Simulation summary

Ga2ZrF6 in C2/m; r2SCAN+rVV10 (remark: has imaginary modes); lowest phonon frequency ω$_{min}$ (imaginary shown as negative): -41 cm^-1; maximum phonon frequency: 616 cm^-1; frequency of the uppermost LO branch as q → 0: 616 cm^-1
K$_{3}$Pb$_{2}$Cl$_{8}$ in P$\bar{1}$, triclinic; r2SCAN+rVV10 (remark: has imaginary modes); lowest phonon frequency ω$_{min}$ (imaginary shown as negative): -18 cm^-1
MnSb$_{2}$F$_{8}$ in C2/m, monoclinic; r2SCAN+U+rVV10 (remark: has imaginary modes); lowest phonon frequency ω$_{min}$ (imaginary shown as negative): -19 cm^-1; maximum phonon frequency: 589 cm^-1; frequency of the uppermost LO branch as q → 0: 589 cm^-1
CaBiTiO$_{5}$ in P2$_{1}$/c, monoclinic; r²SCAN (remark: has imaginary modes); lowest phonon frequency ω$_{min}$ (imaginary shown as negative): -428 cm^-1